Calculated properties

[DFT-r2SCAN] tetragonal intermetallic SrAlSn3 (No. 107): shortest Al–Sn distance = 2.71 Å, shortest Sr–Al distance = 3.56 Å